When PtCrO4 [I41md] is calculated with DFT (r2SCAN), the principal EFG component V$_{zz}$ at the Cr site is -4.51 ×10²¹ V/m², the η$_{Q}$(Cr) is 0.30, the magnitude of C$_{Q}$(Cr) is 16.4 MHz and the highest pure quadrupole resonance frequency of chromium is 8.31 MHz.
When La6Rh3Sn [P21/m] is calculated with DFT (r2SCAN), the principal EFG component V$_{zz}$ at the Sn site is 3.21 ×10²¹ V/m² and the η$_{Q}$(Sn) is 0.47.